Task: estimate the DFT-r2SCAN result for Cs2NiFe(CN)6 (space group Fm-3m) (at 300 K).
Answer: isochoric volumetric heat capacity 1.78 MJ/(m³ K)

Q: What does DFT-r2SCAN give for Li2CaCu2As2 (space group R-3m)?
A: The volume per atom is 16.8 Å3/atom.